- B20 RuGe [P213], In on Ge's site: r2SCAN with HSE06 band edges transition level above valence band (0/-1) 0.01 eV, transition level below conduction band (0/-1) 0.60 eV
- gallium(III) arsenide, Te_As-Cu_Ga associate: DFT-HSE06 transition level above valence band (0/-1) 0.22 eV, transition level below conduction band (0/-1) 1.13 eV
- barium antimonate [P-31m, trigonal], point defect H_i: DD-RSH-CAM (remark: further charges may be stable) transition level above valence band (+1/0) 6.19 eV, transition level below conduction band (+1/0) 0.61 eV, transition level above valence band (0/-1) 6.65 eV
- HZO [Pc, monoclinic], Mg_Hf-Al_Zr associate, atomically ordered alloy: DFT-HSE06 (remark: the host may rearrange around Al_Zr–Mg_Hf(-1); Al_Zr–Mg_Hf can rearrange into a lower defect) transition level above valence band (-1/-3) 1.54 eV, transition level below conduction band (-1/-3) 4.05 eV